Computed values

Compound; Space group; Method; Electron density of states mass [m_e]; Effective density of conduction states at 300 K [per cm³]; Distance to the next conduction band [eV]; Hole mass [m_e]; Hole density of states mass [m_e]; Effective density of valence states at 300 K [per cm³]
Cs₃Ag₂PdF₉; P-3m1; r²SCAN; 2.2; 8.1e+19; 0.41; 0.69; 5.2; 3e+20
γ-triphosphorus pentanitride; Imm2; r²SCAN; 2.5; 1e+20; 1.01; 1.1; 3.5; 1.7e+20
Zr₃Ni₃Bi₄; I-43d; r²SCAN; 0.89; 2.1e+19; 0.00; 1.5; 7.5; 5.2e+20
Rb2CaSi4O10; P-1; r²SCAN; 0.50; 9e+18; 1.53; 11; 11; 9.1e+20